Simulation summary

With BEEF-vdW, we obtain for Ag2NiSn in P4/nmm a volume of 17.7 Å³ per atom.
Calculations on monoclinic CaRuF5 in P21/c with r2SCAN meta-GGA yield an electrons per atom (filled shells, Ru 4d) of 6.0, a band centre from the valence band top (filled shells, Ru 4d) of -2.34 eV, an electrons per atom (filled shells, F 2p) of 5.6 and a band centre from the valence band top (filled shells, F 2p) of -5.46 eV.
Calculations on ScAlO3 in R-3 (at 600 K) with r2SCAN meta-GGA yield a frequency below which heat is carried (50%) of 117 cm-1 and a frequency below which heat is carried (90%) of 359 cm-1.
Calculations on tetragonal Ag12ZnAl3 in P4/mmm with r2SCAN meta-GGA yield a permittivity at 633 nm (ε1) of -16 and a permittivity at 633 nm (ε2) of 11.
Calculations on tetragonal ScNiBC in P4/nmm with r2SCAN meta-GGA yield an elastic constant (C11) of 322 GPa, an elastic constant (C12) of 118 GPa, an elastic constant (C13) of 115 GPa, an elastic constant (C33) of 342 GPa, an elastic constant (C44) of 90.2 GPa and an elastic constant (C66) of 153 GPa.
Calculations on YCo2Ga3 in P6/mmm with r2SCAN meta-GGA yield an electrons per atom (filled shells, Y 4d) of 2.1, a band centre from the Fermi level (filled shells, Y 4d) of -2.44 eV, an electrons per atom (filled shells, Co 3d) of 7.9, a band centre from the Fermi level (filled shells, Co 3d) of -1.91 eV, an electrons per atom (filled shells, Ga 4s) of 1.0 and a band centre from the Fermi level (filled shells, Ga 4s) of -7.28 eV.
Calculations on monoclinic Ba3Zn2P4 in C2/m with N12 yield a formation energy of -0.77 eV per atom.
With r2SCAN meta-GGA, we obtain for cubic CePt3 in Pm-3m a bulk modulus of 188 GPa.
Calculations on N at the Se position in monoclinic ScSbSe3 in P21/m (site 2e at 0.78 0.25 0.51, in the growth that favours it most) with r2SCAN+rVV10 with HSE06 band edges yield a formation energy with Fermi level at valence band top (charge 0) of 2.03 eV and a formation energy with Fermi level at valence band top (charge -1) of 2.06 eV.
Calculations on Ba5Sb2Te in Cmcm with r2SCAN+rVV10 yield a calculated band gap of 0.00 eV.
Calculations on ZrIrAl in Pnma with r2SCAN meta-GGA yield a calculated band gap of 0.00 eV.
Calculations on a tetragonal Ir6ZnAl5(001) slab in P4/mmm with r2SCAN meta-GGA (remark: on the Ir side of (001), with the saddle 0.05 eV below the gas) yield a barrier to splitting gaseous H2O in r2SCAN of 0.00 eV.
With r2SCAN meta-GGA, we obtain for monoclinic KCu(SO4)2 in C2/m an electron density of states mass of 13 m_e, an effective density of conduction states at 300 K of 1.1e+21 per cm³, a hole mass of 3.0 m_e, a hole density of states mass of 10 m_e, an effective density of valence states at 300 K of 8.1e+20 per cm³ and a distance to the next valence band of 0.22 eV.
With DD-RSH-CAM, we obtain for a N vacancy in monoclinic ScAl3N4 in Cm (site 2a at 0.3 0 0.29) (remark: further charges may be stable) a transition level above valence band (+3/+2) of 2.06 eV, a transition level below conduction band (+3/+2) of 3.58 eV, a transition level above valence band (+2/+1) of 2.44 eV, a transition level below conduction band (+2/+1) of 3.20 eV, a transition level above valence band (+1/0) of 4.51 eV and a transition level below conduction band (+1/0) of 1.13 eV.
Calculations on tetragonal SnRuIrO6 in P42nm with r2SCAN meta-GGA yield a volume of 11.1 Å³ per atom.
With r2SCAN meta-GGA, we obtain for hexagonal ZrPdCuAl in P63mc an absorption of a small sphere in water (400 to 700 nm) of 11 μm²/μm³ and an absorption of a small sphere in water (700 to 1350 nm) of 8.0 μm²/μm³.
With r2SCAN with spin–orbit coupling, we obtain for n-type carriers in orthorhombic AuAsS in Pca21 (remark: The undoped crystal's own electrons and holes change the coefficient by 10 μV/K or more up to 10¹⁸ per cm³ at 600 K and up to 10¹⁹ at 900 K, and the second set's often at heavier doping and lower temperature too. Those values hang on the gap, and on giving electrons and holes the same relaxation time. r2SCAN usually makes a gap too narrow. HSE06 gives these bands a gap of 0.84 eV) a highest power factor over relaxation time (300 K) of 6.8 ×10¹⁰ W/(m K² s), a highest power factor over relaxation time (600 K) of 21 ×10¹⁰ W/(m K² s) and a highest power factor over relaxation time (900 K) of 37 ×10¹⁰ W/(m K² s).
Calculations on monoclinic Li3GdAt6 in C2 with r2SCAN+rVV10 yield a net magnetic moment of 0.70 μB per atom.
With HSEsol, we obtain for Sn2PbSi in P-6m2 (-3% uniaxial strain along [0001]) a lowest optical phonon at the zone centre (negative if imaginary) of 18.60 cm⁻¹.
With HSE06 hybrid DFT, we obtain for cubic RhCoAl2 in Fm-3m a calculated band gap of 0.00 eV.
Calculations on monoclinic LuV2O6 in C2/m with HSE06 hybrid DFT yield a volume of 11.9 Å³ per atom.
With r2SCAN+rVV10, we obtain for the Ni3P (110)/AgAlSe2 (101) interface a shortest distance across of 2.35 Å and an interface dipole of -0.19 eV.
With r2SCAN with HSE06 band edges, we obtain for Ni at the Sb position in orthorhombic CoSbS3 in Pnma (in the growth that favours it most) a formation energy with Fermi level at valence band top (charge +1) of 1.98 eV, a formation energy with Fermi level at valence band top (charge 0) of 1.24 eV, a formation energy with Fermi level at valence band top (charge -1) of 1.45 eV, a formation energy with Fermi level at valence band top (charge -2) of 2.40 eV and a formation energy with Fermi level at valence band top (charge -3) of 3.54 eV.
Calculations on CdCl2-type NiCl2 in R-3m with r2SCANh yield a lattice constant a of 3.475 Å and a lattice constant c of 18.040 Å. In the lab, it shows a = 3.47 Å.
With r2SCAN+D3(BJ), we obtain for monoclinic Ga2AlTe3 in C2/m (+1.2% uniaxial strain along [010]) a calculated smallest direct gap of 1.524 eV.
Calculations on orthorhombic Y2Pd5Pt5 in Pmmm with r2SCAN meta-GGA yield a mean Bader basin volume (Y) of 15.4 Å³, a mean Bader basin volume (Pd) of 16.9 Å³ and a mean Bader basin volume (Pt) of 19.8 Å³.
With r2SCAN+U, we obtain for monoclinic Sr2CdPuO6 in P21/c a formation energy of -2.71 eV per atom.
With r2SCAN+rVV10, we obtain for orthorhombic CaY2Te4 in Cmcm a hole mass (along c) of 0.26 m_e, a hole mass (along b) of 0.79 m_e and a hole mass (along a) of 1.8 m_e.
Calculations on a rhombohedral Tl2Zr3OF12(10-14) slab in R-3m (terminated by half a plane of F, with half a plane of F and F beneath) with r2SCAN meta-GGA yield an outer atoms move out from slab middle (F) of 0.04 Å.
Calculations on orthorhombic IrGaGe2 in Cmcm with r2SCAN meta-GGA yield an electrons per atom (filled shells, Ge 4s) of 1.4, a band centre from the Fermi level (filled shells, Ge 4s) of -9.23 eV, an electrons per atom (filled shells, Ge 4p) of 2.6 and a band centre from the Fermi level (filled shells, Ge 4p) of -4.91 eV.
With r2SCAN+U+rVV10, we obtain for triclinic AgWCl6 in P-1 a formation energy of -0.87 eV per atom.
With r2SCAN meta-GGA, we obtain for HP-Bi2O3 in P31c a lattice constant a of 7.794 Å, a lattice constant c of 6.079 Å, a density of 9.679 g/cm³ and a mean distance to the nearest neighbour of 2.130 Å. Experiment gives Bi2O3 (α (bismite), P21/c) a density of 9.371 g/cm³ (298 K, X-ray density).